Computed values

tetragonal Pb$_{3}$S$_{2}$Se [I4/mmm] by PBEsol → unit-cell volume 319.6 Å³, number of formula units Z 2
monoclinic YSbSe$_{3}$ [P2$_{1}$/m] by r²SCAN → cell volume (Z = 2) 294.8 Å³, volume per atom 29.48 Å³
monoclinic potassium sodium thallium bromide (K$_{3}$Na$_{2}$TlBr$_{6}$) [C2/m] by r2SCAN+rVV10 → unit cell volume 770.4 Å³, number of formula units Z 2
K3Sc3Se2STe3 [Cm] by r2SCAN+SOC → unit cell volume (24 atoms) 687.2 Å³
cubic RaSbO$_{3}$ [Fm$\bar{3}$m] by r2SCAN+rVV10 → volume of the unit cell (Z = 8) 623.2 Å³
monoclinic Hf$_{4}$Ti$_{2}$C$_{3}$N$_{3}$ [Pm] by PBEsol → unit cell volume (12 atoms) 134.1 Å³
monoclinic Cd$_{4}$S$_{2}$SeTe [C2/m] by HSE06 → unit cell volume 366.6 Å³, number of formula units Z 2
tetragonal Sc$_{3}$Ag$_{2}$Zn$_{2}$ intermetallic [I4mm] by r²SCAN → conventional cell volume (Z = 2) 259.8 Å³
anatase titanium dioxide [I4$_{1}$/amd] by CHGNet 0.3.0 (machine-learned potential) → unit cell volume 140.6 Å³, number of formula units Z 4, volume per atom 11.72 Å³
tetragonal ordered Cd$_{0.6}$Hg$_{0.4}$Se [I$\bar{4}$m2] by r2SCAN+SOC → conventional cell volume (20 atoms) 579.8 Å³
monoclinic barium strontium calcium sulfide (Ba$_{2}$SrCaS$_{4}$) [P2/m] by sX-LDA → volume of the conventional unit cell 221.5 Å³, number of atoms in the cell 8, volume per atom 27.68 Å³
orthorhombic WMoIrCo$_{5}$ intermetallic [Amm2] by PET-OMat-S (machine-learned potential) → unit cell volume 194.3 Å³, number of atoms in the cell 16, volume per atom 12.14 Å³
orthorhombic TiZr$_{2}$Pt intermetallic [Ama2] by PET-OMAD-S (machine-learned potential) → unit-cell volume 290.5 Å³, number of atoms in the cell 16
trigonal TaMoCSe$_{2}$ [P3m1] by r2SCAN+rVV10 → cell volume V (5 atoms) 84.32 Å³, volume per atom 16.86 Å³
phi-AgIn2 [I4/mcm] by LDA → unit cell volume 254.5 Å³, number of atoms in the cell 12, volume per atom 21.21 Å³
tetragonal TiNbGe$_{2}$As$_{2}$ [P4mm] by TM → unit cell volume (Z = 1) 98.60 Å³
FeOF [Pmn21] by HSE06 → conventional cell volume 66.30 Å³, number of formula units Z 2
monoclinic ordered Hf$_{0.5}$Ti$_{0.5}$Te$_{2}$ [P2/m] by r2SCAN+D3(BJ) → cell volume V (6 atoms) 173.1 Å³
hexagonal Ti$_{3}$Ru$_{5}$ intermetallic [P$\bar{6}$m2] by PBEsol → cell volume V 113.4 Å³, number of atoms in the cell 8, volume per atom 14.17 Å³
face-centered cubic palladium by PBE → volume of the conventional unit cell 61.28 Å³, number of atoms in the cell 4
tetragonal Ni$_{2}$CuAl intermetallic [I4/mmm] by WC → volume of the conventional unit cell 89.70 Å³, number of atoms in the cell 8, volume per atom 11.21 Å³
Al2B6N5P3 [P3m1] by r²SCAN → unit-cell volume 148.8 Å³, number of formula units Z 1, volume per atom 9.303 Å³
orthorhombic Ag$_{2}$Cu$_{4}$Pt intermetallic [Imm2] by PBEsol → unit cell volume 188.7 Å³, number of formula units Z 2
Mg2Sn2AsP3 [C2] by r²SCAN → unit-cell volume (16 atoms) 409.6 Å³